{"compound": "AuCuMg4", "space_group": "No. 97", "method": "r²SCAN", "unit cell volume (12 atoms) [Å³]": 226.2}